Calculated properties

According to r2SCAN+rVV10, trigonal Bi4Te7V (P-3m1) (300 K) has a frequency at 50% cumulative lattice thermal conductivity for 100 nm grains of 34 1/cm and a frequency at 90% cumulative lattice thermal conductivity for 100 nm grains of 93 1/cm. At the r2SCAN with HSE06 band edges level, the GaP (001)–VN interface (remark: this method failed a lab check: a barrier's change between two contacts on one III–V crystal; this method failed a lab check: a barrier's change between two nitrides or other such compounds on Si or Ge) shows an n-type Schottky barrier height of 1.35 eV and a p-type Schottky barrier height of 0.89 eV.